Compound & Symmetry & Method & Remark & Result \\
\hline
La3RhCu2In3 & P-62m & r2SCAN meta-GGA & metallic, and in good metals electrons carry most of the heat & bulk over shear modulus 3.35; longitudinal sound speed 3.52 km/s; transverse sound speed 1.62 km/s; mean sound speed 1.83 km/s; Debye temperature 190 K; minimum lattice thermal conductivity 0.46 W/(m K) \\
KPbAs & P6_3mc & r2SCAN+rVV10 & - & hole mass (in the ab plane) 0.66 m_e; hole mass (along c) 0.27 m_e \\